Simulation summary

Formula & Symmetry & Method & Result \\
\hline
Ag2GaInS4 & #121 & PET-OMat-S (machine-learned potential) & volume of the conventional unit cell 377.2 Å³; number of formula units Z 2 \\
Al4Co3Ni & #229 & DFT (r2SCAN) & cell volume V 184.0 Å³; number of atoms in the cell 16; volume per atom 11.50 Å³ \\